Calculated properties

[SCAN+rVV10] TaPt in P4/nmm, (110) slab, 11.8 Å slab (remark: doubtful: it includes the strain energy of another functional's geometry): surface energy = 2.4 J/m²
[r²SCAN] Y2Pd5Ge3 in Cmc2_1: states at the Fermi level per eV per atom of its element (Y 4d) = 0.48, states at the Fermi level per eV per atom of its element (Pd 4d) = 0.23, states at the Fermi level per eV per atom of its element (Ge 4s) = 0.031, states at the Fermi level per eV per atom of its element (Ge 4p) = 0.43
[r²SCAN] Mg2Pt9Sb in P4/mmm: reflectance (450 nm) = 60 %, reflectance (550 nm) = 64 %, reflectance (633 nm) = 64 %, reflectance (650 nm) = 62 %
[HSE06] Rb3U2NpTe6 in C2/m: calculated band gap = 1.3 eV
[PBEsol+DMFT] CoPdMnNi in R-3m, SL with (m, n) = (2, 2): largest lasting moment of a d shell in the paramagnet = 3.052 μB, largest instantaneous moment of a d shell = 3.349 μB
[r²SCAN] Sc2Cu3 in Fdd2: elastic constant (C44) = 21.6 GPa, elastic constant (C55) = 23.8 GPa, elastic constant (C66) = 36.3 GPa
[r2SCAN with HSE06 band edges] normal spinel Mg2TiO4, Li_{Mg} center (remark: further charges may be stable): zero phonon line (electron capture at charge 0) = 4.99 eV, relaxation energy (electron capture at charge 0) = 1.07 eV, mean phonon energy (electron capture at charge 0) = 73 meV, lower bound on the Huang Rhys factor (electron capture at charge 0) = 14.7, classical barrier to nonradiative capture (electron capture at charge 0) = 3.60 eV, emission peak if radiative (electron capture at charge 0) = 3.92 eV
[HSE06] Rb3AlF7 in P4/mbm: calculated gap of one spin = 9.23 eV
[r2SCAN shifted to the HSE06 gap] Rb3ReF8 in P6_3mc: refractive index at long wavelengths = 1.52, electronic permittivity = 2.31, refractive index at 589 nm = 1.53, birefringence at long wavelengths = 0.011, birefringence at 589 nm = 0.012, Abbe number = 68
[r2SCAN+rVV10] CdUBr6 in C2/m: mean Bader charge (Cd) = 1.04 e, mean Bader charge (U) = 2.20 e, mean Bader charge (Br) = -0.54 e
[r2SCAN + SOC] CoNiPt2 in Pmmm: orbital moments (spins along b, Co) = 0.094 μB, orbital moments (spins along a, Pt) = 0.083 μB
[BEEF-vdW] FeCu2Pt in P4/mmm: net moment = 0.9 μB per atom
[HSE06+BSE] BaSrYTaO6 in I-4: binding energy of the lowest direct exciton = 0.893 eV, energy of the lowest bright exciton = 4.748 eV, refractive index at 589 nm with excitons = 2.110
[r2SCAN+rVV10] Cs2CuPdCl6 in I4/mmm: nearest neighbours (Cu–Cl) = 2.26 Å, nearest neighbours (Pd–Cl) = 2.39 Å, nearest neighbours (Cs–Cl) = 3.51 Å
[LDA] RuAsP in P2/m, Sb_{As} center, substitution level 1/8 (remark: doubtful: it includes the strain energy of another functional's geometry): substitution energy = 0.9 eV
[r²SCAN] Sr3Au2Ge2 in C2/m: permittivity at 633 nm (ε1) = 6.2, permittivity at 633 nm (ε2) = 12